Crystal	Symmetry	System	Method	Result
KCdGeP2	P-1	-	r2SCAN+rVV10	mean Bader charge (K) 0.80 e; mean Bader charge (Cd) 0.51 e; mean Bader charge (Ge) 0.50 e; mean Bader charge (P) -0.91 e
SrTaF₇	P2₁/m, #11	F self-interstitial	r2SCAN with HSE06 band edges	emission width at 300 K (electron capture at charge 0) 0.97 eV
Pd₁₅Cu₄In	P4/mmm, #123	-	r2SCAN meta-GGA	unscreened plasma energy of free electrons 4.76 eV; least unscreened plasma energy over polarisations 4.32 eV; plasmonic quality −ε1/ε2 at 633 nm 0.66; sunlight absorbed by an opaque piece 28 %; daylight through a 10 nm film 25 %; width of hyperbolic range 0.00 eV
Zn2InSn2	P4/mbm	-	r2SCAN meta-GGA	absorption of a small sphere in water (400 to 700 nm) 3.7 μm²/μm³; absorption of a small sphere in water (700 to 1350 nm) 0.96 μm²/μm³
NaLiAg₂Cl₆	C2/c, #15	-	r2SCAN+rVV10	volume 23.8 Å³ per atom
diindium trisulfide	Imm2, #44	holes	r2SCAN + spin-orbit coupling	highest power factor over relaxation time (300 K) 11 ×10¹⁰ W/(m K² s); highest power factor over relaxation time (600 K) 22 ×10¹⁰ W/(m K² s); highest power factor over relaxation time (900 K) 30 ×10¹⁰ W/(m K² s)
CoSc(BO₃)₂	R3̄, #148	temperature: 300	HSE06 hybrid DFT	lattice thermal conductivity along c at 300 K by the Boltzmann equation in HSE06 20.91 W/(m K)
Ba₅Bi₃	P6₃/mcm, #193	(0001) surface	r2SCAN+rVV10	surface energy 0.50 J/m²